{"formula": "Rb4Li4Te3Se", "sg": "I4mm", "xc": "GGA-PBEsol", "cell volume V [Å³]": 719.8, "number of formula units Z": 2}
{"formula": "Mg2ZnSn2", "sg": "P2/c", "xc": "r2SCAN meta-GGA", "cell volume V [Å³]": 237.7, "number of formula units Z": 2}